Calculations on ScZr2Pt2 (P4/mbm) with DFT (r2SCAN) (remark: metallic, and in good metals electrons carry most of the heat) yield a bulk over shear modulus of 3.40, a longitudinal sound speed of 4.49 km/s, a transverse sound speed of 2.06 km/s, a mean sound speed of 2.32 km/s, a Debye temperature of 255 K and a minimum lattice thermal conductivity of 0.65 W/(m K).